Simulation summary

| formula | symmetry | case | functional | ΔE_LDA vs. competing-phase mixture [meV/atom] |
|---|---|---|---|---|
| In₆O₁₂W | R3̄ | compare: mixture | LDA against the same mixture relaxed again | -20 |